r2SCAN+D3 gives amorphous Ga$_7$Si$_{16}$Se$_{63.9}$S$_{13.1}$ (remark: a learned potential made the glass) a form. energy of -0.288 eV atom⁻¹.
r2SCAN predicts that MgAg$_2$In (P6$_3$/mmc, No. 194) has an interband ε$_2$ at 3 eV of 10 and an interband ε$_2$ at 5 eV of 2.3.
r2SCAN+U shifted to the HSE06 gap predicts that CoGaCrO4 (P4122) has an ordinary-ray index of refraction at a wavelength of 589 nm of 2.06 and a refractive index at 589 nm for light polarized along c of 2.07.
r2SCAN gives SrCaCuO3 (Imm2) a DOS effective mass m$_d$* of the conduction band of 4.9 m₀, an electron effective density of states (Nc) at room temperature of 2.8e+20 cm^-3, an energy difference from the first conduction band to the next with the same spin of 1.33 eV, a m$_h$ of 0.79 m₀, a density of states effective mass of holes of 3.2 m₀ and a valence band effective density of states N$_v$ at room temperature of 1.4e+20 cm^-3.
r2SCAN + SOC gives TiCoNiPt (Pmmm) a μ₀M_spin of 0.20 T.
Experiment gives unstrained CuGaS2 (chalcopyrite, I-42d) a band gap of 2.4 eV (direct). HSE06 gives chalcopyrite CuGaS2 (I-42d) (-1.5% biaxial strain in the (001) plane) a calculated energy gap of 2.21 eV.
r2SCAN predicts that BeSi$_2$B$_2$ (I-42d, No. 122) has a bulk modulus K of 156 GPa.
r2SCAN+rVV10 with HSE06 band edges predicts that La$_\text{Hg}$ in zinc-blende HgS (in the growth regime where the defect forms most readily) has a formation energy (charge +1, Fermi level at VBM) of 0.49 eV and a formation energy (charge 0, Fermi level at VBM) of 0.88 eV.
the Boltzmann equation for a metal (on r2SCAN's electron-phonon coupling, with PBEsol's spin-orbit correction) gives AcCd$_2$Ga$_2$ (I4/mmm, No. 139) (spin-orbit: if heavy) a ρ$_{ph}$(300 K) from r2SCAN with any SOC correction of 15.36 μΩ·cm, a lowest principal value of ρ$_e$-ph at room temperature from r2SCAN with any correction for spin-orbit interaction of 14.13 μΩ·cm, a ρ$_{max}$/ρ$_{min}$ over directions (r2SCAN, SOC-corrected where applicable) of 1.31, a r2SCAN electron mean free path at room temperature, including any spin-orbit correction of 15.0 nm, an electron momentum relaxation time at room temperature (Drude model) of 15.5 fs and a 300 K resistivity of 8-nm-wide square nanowires from r2SCAN, corrected for spin-orbit interaction where applicable of 39.8 μΩ·cm.
r2SCAN gives Ba2ScTaS6 (P21/c) an average partial charge on barium by Bader partitioning of 1.53 e, an average partial charge on scandium by Bader partitioning of 1.87 e, an average partial charge on tantalum by Bader partitioning of 2.28 e and an average partial charge on sulfur by Bader partitioning of -1.20 e.
r2SCAN+rVV10 gives C$_{14}$H$_{11}$Cl$_2$NO (Cc, No. 9) a DOS effective mass m$_d$* of the conduction band of 7.5 m₀, an electron effective density of states (Nc) at room temperature of 5.1e+20 cm^-3, an energy of the next conduction band above the lowest one of 0.00 eV, a m$_h$ of 2.8 m₀, a density of states effective mass of holes of 3.3 m₀ and a valence band effective density of states N$_v$ at room temperature of 1.5e+20 cm^-3.
r2SCAN predicts that Au3Zn7 (C2/m) has an avg. Bader vol. (Au) of 20.6 Å3 and an avg. Bader vol. (Zn) of 12.6 Å3.